Computed values

r2SCAN+rVV10 run on CsCl-type LaZn (Pm-3m) finished: unit cell volume (2 atoms) = 51.92 Å³
DFT (PBEsol) run on trigonal TaTi (P3m1) finished: cell volume V (Z = 3) = 104.5 Å³
r2SCAN meta-GGA run on tetragonal Ir2PtZr (P4/mmm) finished: conventional cell volume (Z = 1) = 62.65 Å³
r2SCAN+rVV10 run on orthorhombic CsHf2Se6 (Immm) finished: unit cell volume (18 atoms) = 471.1 Å³
PBE+U run on CaMn3PtO6 (R-3c) finished: cell volume (hexagonal axes, Z = 6) = 823.7 Å³
DFT-LDA run on tetragonal Al5LaRh (P4/mmm) finished: conventional cell volume = 130.5 Å³, number of formula units Z = 1
r2SCAN+rVV10 run on orthorhombic CaClO2Sb (Cmcm) finished: volume of the unit cell (20 atoms) = 337.2 Å³, volume per atom = 16.86 Å³
r2SCAN meta-GGA run on monoclinic La2PdSn4 (Pm) finished: unit cell volume = 191.9 Å³, number of formula units Z = 1